Within DFT (PBE), zinc blende BeSe is found to have a mean coefficient of linear thermal expansion at T = 300 K of 7.402 ×10⁻⁶ K⁻¹, a Grüneisen parameter at 300 K of 0.884, a Cp at 300 K of 40.02 J/(mol K) and a S at 298.15 K of 43.68 J/(mol K).
RbCu2Si (R-3m) was studied in PBEsol, harmonic, at constant volume, where its harmonic lattice specific heat at 298 K computed with the PBEsol functional equals 93.2 J/(mol K).
YbAu (Pm-3m) was studied in PBEsol, quasi-harmonic to first order, at constant pressure, with the electrons' part, if any, where its heat capacity at constant pressure at 300 K by PBEsol equals 53.0 J/(mol K).
tetragonal Zn₄SeTe₃ (P-4m2, No. 115) was studied in PET-OMAD-S (machine-learned potential), where its frequency of the lowest Γ-point optical mode (negative values denote imaginary frequencies) equals 46.71 cm⁻¹, its mean coefficient of linear thermal expansion at T = 300 K equals 10.56 ×10⁻⁶ K⁻¹, its Grüneisen parameter at 300 K equals 1.083, its Cp at 300 K equals 193.68 J/(mol K) and its S at 298.15 K equals 319.84 J/(mol K).